Task: estimate the r2SCAN+U result for CuNiF₄ (space group P2₁/c, #14).
Answer: energy above the convex hull 6 meV/atom and calculated density 4.90 g/cm^3

Q: What does r2SCAN+rVV10 give for NbP₂S₆ (space group P1, #1)?
A: The energy above the convex hull is 39 meV/atom, the cohesive energy is 4.12 eV per atom and the calculated density is 2.88 g/cm^3.

Task: estimate the r2SCAN result for PdCuSn₄ (space group I4/mcm, #140).
Answer: imaginary part of the interband dielectric function at 0.5 eV 133, imaginary part of the interband dielectric function at 0.75 eV 99, imaginary part of the interband dielectric function at 1 eV 66, imaginary part of the interband dielectric function at 1.25 eV 52, imaginary part of the interband dielectric function at 1.5 eV 43 and imaginary part of the interband dielectric function at 2 eV 27

Q: What does r2SCAN give for open-framework elemental silicon (Si24)?
A: The vibrational contribution to the free energy at 50 K is 61 meV/atom, the vibrational contribution to the free energy at 100 K is 60 meV/atom, the vibrational contribution to the free energy at 200 K is 52 meV/atom, the vibrational contribution to the free energy at 298 K is 36 meV/atom, the vibrational contribution to the free energy at 600 K is -50 meV/atom and the vibrational contribution to the free energy at 1000 K is -221 meV/atom.

Q: What does r2SCAN+rVV10 give for Ta₂Ni (101)/NdS₂ (100) (remark: this method failed a lab check: work of separation)?
A: The work of separation per unit area is 2.19 J/m^2.

Q: What does r2SCAN give for Mg3Ni2Ge2 (space group Pbcm)?
A: The DOS at the Fermi level is 0.28 per eV per atom.

Q: What does r2SCAN give for VPt₆In (space group P4/mmm, #123)?
A: The worst-axis resistivity scaling figure of merit ρ0 × λ is 27.1 ×10⁻¹⁶ Ω m².

Task: estimate the M06-SX result for ScHf5 (space group P-62m).
Answer: density of electronic states g(E) within roughly 0.2 eV on either side of the Fermi level 0.366 states/eV per atom

Task: estimate the r2SCAN result for Ti₂IrPd (space group P4/mmm, #123).
Answer: optical dielectric constant (real part, 633 nm) -4.1 and imaginary permittivity ε″ at 633 nm 23

Task: estimate the r2SCAN+U result for Ba₇CoV₆O₂₁Cl₄ (space group Cmcm, #63).
Answer: magnetisation μ0M 0.053 T

Q: What does PBEsol give for Cd₅Hg₂STe₆ (space group Cm, #8) ((001)-plane biaxial strain: -1.2%)?
A: The strain energy Es is 1.681 meV/atom and the direction-averaged in-plane stress σip (positive for tension) is -0.649 GPa.

Q: What does r2SCAN give for Mg₃HfZn₄ (space group I4/mmm, #139)?
A: The interband ε2 averaged over 800–2500 nm is 42.